First-principles data

pyrite-type N2Si / derived from the RPA on the volume (on r²SCAN's orbitals) / density (RPA) 4.246 g/cm3